DFT results

Calculations on monoclinic NiPt3Al (space group Cm) with EAM (force field) yield a unit cell volume of 141.2 Å³, a number of formula units Z of 2 and a volume per atom of 14.12 Å³.
Calculations on cubic Y3InN4 (space group Pm-3m) with r²SCAN yield a unit-cell volume (Z = 1) of 114.0 Å³.